Simulation summary

| Compound | Space group | Case | Method | Remark | Result |
|---|---|---|---|---|---|
| Au4 Hg1 P10 | #160 | - | r2SCAN | - | optical reflectivity R at 450 nm 40 %; optical reflectivity R at 550 nm 34 %; optical reflectivity R at 633 nm 36 %; optical reflectivity R at 650 nm 36 % |
| Ca3 Mg1 Sr2 | #65 | - | r2SCAN | - | unscreened plasma energy of the conduction electrons 2.69 eV; lowest plasmon energy 8.46 eV; plasmonic quality factor −ε1/ε2 at 633 nm 1.9; solar absorptance at zero transmittance 27 %; daylight transmission at 10 nm thickness 63 %; width of the photon-energy range with hyperbolic dispersion 0.00 eV |
| Pm-3m LiTl(110) on I41/amd ZrSiO4(110) | - | - | r²SCAN+rVV10 | this method failed a lab check: work of separation | ideal work of separation 1.21 J/m^2 |
| I1 N1 Sn1 | #129 | with the lattice vectors of CeNI | vdW-DF2 | - | calculated energy gap 0.00 eV |